First-principles data

1. tetragonal BaSrCa₂Li in P4/mmm, no. 123, constrained to the BaSrCa₂Cu lattice: rMS-RPBEl density of states within about 0.2 eV of the Fermi energy 1.294 states/eV per atom
2. hexagonal Ru₃GaGe₂ in P6/mmm, no. 191: PBEsol (remark: doubtful) density of states within about 0.2 eV of the Fermi energy 1.219 states/eV per atom